Calculated properties

Crystal  Space group  System  Method  Result  observed
HfTi₅Zn₆  No. 71  -  DFT-r2SCAN  calculated Eg^SOC 0.00 eV  -
Sn₂Te₂Se  No. 166  -  DFT-HSE06  calculated Eg^SOC 0.00 eV  -
La₃GeI₃  No. 214  -  r2SCAN+rVV10  calculated Eg^SOC 0.00 eV  -
Au5Bi  Cmmm  -  DFT-HSE06  calculated Eg^SOC 0.00 eV  -
NbPt₂Zn  No. 123  -  DFT-r2SCAN  calculated Eg^SOC 0.00 eV  -
RhPdPt  Pmmn  -  DFT-r2SCAN  calculated Eg^SOC 0.00 eV  -
HfTiSi2  Pmn21  -  DFT-HSE06  calculated Eg^SOC 0.00 eV  -
ZnSnₓGe₁₋ₓP₂ (x = 0.875)  No. 122  substitutionally disordered alloy  DFT-HSE06  calculated Eg^SOC 1.67 eV  -
Ca0.492Sr0.508O  Fm-3m  random alloy  DFT-HSE06  calculated Eg^SOC 4.97 eV; calculated minimum direct band gap 5.20 eV; calculated band gap bowing parameter 0.22 eV  -
Y₅Ir₄Au  No. 123  -  DFT-r2SCAN  calculated Eg^SOC 0.00 eV  -
CePa₃N₄  No. 65  -  DFT-r2SCAN  calculated Eg^SOC 0.00 eV  -
Au₃Sb  No. 59  -  DFT-HSE06  calculated Eg^SOC 0.00 eV  -
Rb₄RhTeCl₁₂  No. 123  -  r2SCAN+rVV10  calculated Eg^SOC 0.00 eV  -
La2NiAu  Pmn21  -  DFT-r2SCAN  calculated Eg^SOC 0.00 eV  -
Rb₈At₃Br₄  No. 12  -  r2SCAN+rVV10  calculated Eg^SOC 0.00 eV  -
InGaO₃  No. 167  substitutionally disordered alloy  DFT-HSE06  calculated Eg^SOC 3.29 eV; calculated minimum direct band gap 3.53 eV; calculated band gap bowing parameter 1.55 eV  undoped InGaO3 (β-Ga2O3 type, C2/m): band gap 3.3 eV (approximate)
Y2Al2Sn  P4/mbm  -  DFT-r2SCAN  calculated Eg^SOC 0.00 eV  -
Ti₆CuSb₂  No. 189  -  DFT-r2SCAN  calculated Eg^SOC 0.00 eV  -
Cu₄AgAu₃  No. 139  -  DFT-r2SCAN  calculated Eg^SOC 0.00 eV  -
CdGa25P25S  R3  -  r2SCANh  calculated Eg^SOC 2.29 eV; ρ_calc 4.18 g/cm³; decomposition energy (negative if stable) 17 meV per atom  -
LaMn₆Sn₄Ge₂  No. 191  -  DFT-r2SCAN  calculated Eg^SOC 0.00 eV  -